Computed values

According to r²SCAN+rVV10 shifted to the HSE06 gap, K₂TbDyS₄ (potassium terbium dysprosium sulfide) [P2/m, #10] (remark: 4f levels left out) has a direct absorption edge (α = 1 μm⁻¹) of 3.86 eV, a calculated excess of the optical onset over the energy gap of 0.66 eV, a direct absorption edge (α = 10 μm⁻¹) of 3.95 eV, an absorption coefficient at 589 nm from direct transitions of 0.00 per μm and an ideal solar cell efficiency η (thickness L = 0.5 μm, direct absorption) of 0.1 %.

According to r²SCAN+rVV10, ZrW₂(111) grown on trigonal La₂O₃(0001) (remark: this method failed a lab check: work of separation) has an ideal work of separation (W_sep) of 1.97 J/m^2.